DFT results

crystal, symmetry, theory, result
Rh5Zn, P4/mmm, r2SCAN, volume of the conventional unit cell (6 atoms) 81.82 Å³; volume per atom 13.64 Å³
SrIrIn, Pnma, vdW-DF-cx, unit cell volume 278.1 Å³; number of formula units Z 4
V2GaC MAX phase, -, PBEsol, conventional cell volume (8 atoms) 92.72 Å³; volume per atom 11.59 Å³
BaAlAs2O8, P-3m1, HSE06, conventional cell volume 178.6 Å³; number of formula units Z 1